formula & symmetry & method & Drude plasma frequency [eV] & square root of the mean-square Fermi velocity [×10⁵ m/s] & ρ0λ product [×10⁻¹⁶ Ω m²] & smallest intraband plasma frequency [eV] & largest principal plasma frequency [eV] & ρλ along the most favorable axis [×10⁻¹⁶ Ω m²] \\
\hline
Mg₄TaPt₅ & P4/mmm, tetragonal & r2SCAN & 5.70 & 7.62 & 12.7 & 5.54 & 5.78 & 11.9 \\